According to DFT-HSE06, MoAu3 (R-3m) has a volume of 16.8 Å³/atom. According to DFT-r2SCAN, Zr3CN2 (P-3m1) has a resistivity rise at 300 K of 0.45 % per K, a resistivity at 77 K of 1.2 μΩ cm, a resistivity of 8nm wire along best of three axes at 300 K of 27 μΩ cm, a current weighted mean free path at 300 K of 6.0 nm, a Drude lifetime at 300 K of 6.1 fs and an electronic thermal conductivity by Wiedemann Franz at 300 K of 47 W/(m K). According to rVV10, MoPtTe4 (P-3m1) has a lowest optical phonon at the zone centre (negative if imaginary) of 28.44 cm⁻¹. At the DFT-r2SCAN level, AlZn3 (Pm-3m) (in the AlPd3 lattice) shows a lowest optical phonon at the zone centre (negative if imaginary) of 119.3 cm⁻¹. At the DFT-r2SCAN level, the (001) facet of CaAuZnSi2 (I-4m2) (top layer half a plane of AuZn, then Si) shows a tensile surface stress averaged over directions of -0.5 N/m. According to DFT-r2SCAN, zirconium sulfocarbide MAX phase has a width of the hyperbolic range of photon energy of 0.00 eV, a chroma C* of 7, a lightness L* of 73, a redness a* of 1, a yellowness b* of 7 and a least plasma energy over polarisations of 2.45 eV. According to DFT-r2SCAN, YbIr6Si4 (P-6m2) has a plasma frequency of 2.22 eV, a rms Fermi velocity of 1.83 ×10⁵ m/s, a resistivity times mean free path of 24.3 ×10⁻¹⁶ Ω m², a lowest plasma frequency of 1.84 eV, a highest plasma frequency of 2.82 eV and a resistivity times mean free path along best axis of 15.3 ×10⁻¹⁶ Ω m². According to DFT-r2SCAN, TlIn2IO8 (Cmmm) has an energy above hull of 5 meV/atom, a cohesive energy of 3.61 eV/atom, a density of 7.40 g/cm³ and a formation energy with spin-orbit coupling of -1.017 eV/atom. According to DFT-r2SCAN, Hf5IrZn4 (P4/mmm) has a formation energy of -0.38 eV/atom. At the r²SCAN+rVV10 level, LiTlNpCl5 (C2/c) shows an energy above hull of 80 meV/atom, a cohesive energy of 3.95 eV/atom, a density of 4.41 g/cm³ and a formation energy with spin-orbit coupling of -1.968 eV/atom. At the HSE06+SOC level, Ba3Bi2O6 (I4/mmm) shows a undoped conductivity over relaxation time (600 K) of 0.00084 ×10¹⁸ per Ω m s and a undoped conductivity over relaxation time (900 K) of 0.032 ×10¹⁸ per Ω m s. According to r²SCAN+rVV10, Y5InSe4 (I4/m) has a plasma frequency of 3.63 eV, a rms Fermi velocity of 6.27 ×10⁵ m/s, a resistivity times mean free path of 23.9 ×10⁻¹⁶ Ω m², a lowest plasma frequency of 3.40 eV, a highest plasma frequency of 4.05 eV and a resistivity times mean free path along best axis of 19.5 ×10⁻¹⁶ Ω m². According to r²SCAN+rVV10, Sn4Sb2TeSe (Fmm2) has a theoretical band gap with spin-orbit coupling of 0.00 eV. According to DFT-HSE06, Cu3Au-type Ni3Sn has a density of states within about 0.4 eV of the Fermi level of 0.508 states/eV per atom. According to r²SCAN+D3(BJ), La10Ag8ZnCu (I4/mmm) has a density of states within about 0.4 eV of the Fermi level of 0.970 states/eV per atom. According to r²SCAN+rVV10, Zn3In4Te9 (C2) has a volume of 32.9 Å³/atom. According to DFT-r2SCAN, CaY3In4 (R-3m) has a colour CIELAB (L*) of 82, a colour CIELAB (a*) of -1, a colour CIELAB (b*) of -3 and a colour CIELAB (C*) of 4. According to DFT-r2SCAN, La2Pd4GaSb3 (P-4m2) has an absorption of a small sphere in water (400 to 700 nm) of 20 μm²/μm³ and an absorption of a small sphere in water (700 to 1350 nm) of 8.5 μm²/μm³. At the DFT-r2SCAN level, Ni5Cu2Al (Pbam) shows a magnetic moment of 0.14 μB/atom. At the DFT-r2SCAN level, Y2TaRu5Si2 (P4/mbm) shows a states at the Fermi level of 0.30 per eV per atom. At the DFT-r2SCAN level, V6AuGe (Pm-3) shows a states at the Fermi level per eV per atom of its element (V 3d) of 1.27, a states at the Fermi level per eV per atom of its element (Au 5d) of 0.23, a states at the Fermi level per eV per atom of its element (Ge 4s) of 0.016 and a states at the Fermi level per eV per atom of its element (Ge 4p) of 0.22. At the DFT-r2SCAN level, iron monoaluminide (P4/mmm) shows a colour CIELAB (L*) of 74, a colour CIELAB (a*) of -2, a colour CIELAB (b*) of 2 and a colour CIELAB (C*) of 2. At the r²SCAN+rVV10 level, 1T-hafnium(IV) telluride shows a zero point swelling of 0.29 % of volume, a volume at 300 K of 31.28 Å³/atom, a density at 300 K of 7.67 g/cm³, a static bulk modulus of 25 GPa, a bulk modulus at 0 K of 24 GPa and a bulk modulus at 300 K of 22 GPa. At the r²SCAN with HSE06 band edges level, V_Ti in PbTi2O6 (C2/m) shows a unpaired electrons (charge +4) of 0.00, a unpaired electrons (charge +3) of 1, a unpaired electrons (charge +2) of 0.00, a unpaired electrons (charge +1) of 1, a unpaired electrons (charge 0) of 2 and a unpaired electrons (charge -1) of 1.